[r²SCAN] Ti2CoPdCu2Al2 [P-4m2]: zz component of the Al electric-field-gradient tensor in its principal axis system = -0.28 ×10²¹ V/m², asymmetry parameter η of the Al EFG tensor = 0.18, magnitude of the Al quadrupole coupling constant = 0.976 MHz, highest nuclear quadrupole resonance frequency of aluminum = 0.291 MHz
[r2SCAN+rVV10] rhombohedral AcKPo2 [R-3m, no. 166]: zz component of the Po electric-field-gradient tensor in its principal axis system = 0.74 ×10²¹ V/m², asymmetry parameter η of the Po EFG tensor = 0.00